Simulation summary

Ho2Mo3Si4 in P21/c
functional: r2SCAN
reflectance at a wavelength of 450 nm: 47 %
reflectance at a wavelength of 550 nm: 48 %
reflectance at a wavelength of 633 nm: 49 %
reflectance at a wavelength of 650 nm: 49 %

Hf4Ag3Au in P4mm
functional: r2SCAN
volume-specific absorption cross-section σ_abs/V of a small sphere in H₂O (400–700 nm): 11 μm²/μm³
volume-specific absorption cross-section σ_abs/V of a small sphere in H₂O (700–1350 nm): 4.1 μm²/μm³

CaInF6 in Fm-3m, (001)-plane biaxial strain: -1.5%
functional: r2SCAN
remark: doubtful: the average over energy may be far from the value at the Fermi level itself, and can even change the other way
D(E) averaged from about 0.2 eV below to about 0.2 eV above E_F: 1.766 states/eV per atom

C12H22N10O8 in P-1
functional: r2SCAN+rVV10
average Bader charge of C: 0.39 e
average Bader charge of H: 0.27 e
average Bader charge of O: -0.75 e
average Bader charge of N: -0.46 e

Cu6SnWSe8 in F-43m, antimony on the tin site, in the growth regime where the defect forms most readily
functional: r2SCAN with HSE06 band edges
remark: further charges may be stable
defect formation energy ΔH_D,q (q = 0, E_F = E_V): 0.04 eV
defect formation energy ΔH_D,q (q = -1, E_F = E_V): 1.15 eV

Ca12Zn6Al in Im-3
functional: r2SCAN
bulk modulus B: 28 GPa

VW2CN2 in Amm2
functional: LAK
D(E) averaged from about 0.2 eV below to about 0.2 eV above E_F: 0.348 states/eV per atom

Mg2In3Bi2 in C2/m
functional: r2SCAN+rVV10
average Bader charge of Mg: 1.45 e
average Bader charge of In: -0.26 e
average Bader charge of Bi: -1.05 e

V2B3 in Cmcm, at T = 600 K
functional: r2SCAN
remark: metallic, and in good metals electrons carry most of the heat; by r2SCAN, their part is 56 W/(m K) at 300 K; the lattice part leaves out scattering by electrons, so may be too high
lattice thermal conductivity (κ_l) along [100]: 41 W/mK
lattice thermal conductivity along the b axis: 28 W/mK
κ_lat (c axis): 48 W/mK

PtCu2Zn8 in Imm2
functional: r2SCAN
PDOS(E_F) of platinum 5d orbitals per eV per atom of Pt: 0.17
PDOS(E_F) of copper 3d orbitals per eV per atom of Cu: 0.068
PDOS(E_F) of zinc 3d orbitals per eV per atom of Zn: 0.006

LaAuOSe in Cmme, at T = 300 K
functional: r2SCAN
cutoff frequency for 50% of the phonon heat transport in 100 nm grains: 78 cm^-1
cutoff frequency for 90% of the phonon heat transport in 100 nm grains: 341 cm^-1

Cu3PSe4 in I-42m
functional: r2SCAN+SOC
remark: The undoped crystal's own electrons and holes change the coefficient by 10 μV/K or more up to 10¹⁸ per cm³ at 300 K, up to 10¹⁹ at 600 K and up to 10²⁰ at 900 K, and the second set's often at heavier doping and lower temperature too. Those values, of which some even have their sign reversed, hang on the gap, and on giving electrons and holes the same relaxation time. r2SCAN usually makes a gap too narrow. HSE06 gives these bands a gap of 0.89 eV
a-axis Seebeck coefficient α_a (undoped, T = 300 K): -174 uV/K
a-axis Seebeck coefficient α_a (undoped, T = 600 K): -70 uV/K
a-axis Seebeck coefficient α_a (undoped, T = 900 K): -37 uV/K
S_c (undoped, 300 K): -60 uV/K
S_c (undoped, 600 K): 37 uV/K
S_c (undoped, 900 K): 84 uV/K

Ni5GaSe8 in F-43m
functional: HSE06
theoretical bandgap E_g for a single spin orientation: 1.56 eV

V2O3F3 in P1
functional: r2SCAN+U
elastic stiffness C11: 85.7 GPa
elastic stiffness C12: -33.5 GPa
elastic stiffness C13: 27.4 GPa
elastic stiffness C22: 85.6 GPa
elastic stiffness C23: 26.4 GPa
elastic stiffness C33: 144 GPa

HgBe3F6 in Cm, no spin
functional: r2SCAN+rVV10
ρ_calc: 3.34 g/cm^3
cohesion energy: 4.86 eV/atom

NH4La(SO4)2 in P21/m
functional: HSE06
theoretical bandgap: 7.50 eV